First-principles data

optB88-vdW run on Au₄Al₃ [I4/mmm, #139] finished: volume of the conventional unit cell = 243.1 Å³, number of atoms in the cell = 14, volume per atom = 17.37 Å³